DFT results

Formula & Space group & System & Method & Result \\
\hline
2H-PbI$_{2}$ & P$\bar{3}$m1 & 2D form, 3 layers & r2SCAN+D3(BJ) & electron effective mass 0.27 m_0 \\
MgNiAs & Pnma & - & r²SCAN & E$_{f}$ -0.50 eV atom⁻¹ \\
ZrTaC$_{2}$ & P4/mmm & - & GGA-PBEsol & ρλ perpendicular to the c-axis 10.02 10⁻¹⁶ Ω m²; out-of-plane (c-axis) ρλ product 9.336 10⁻¹⁶ Ω m² \\
P4S13 & P1 & - & PBE+D3 & crystallographic density D$_{x}$ 1.94 g/cc \\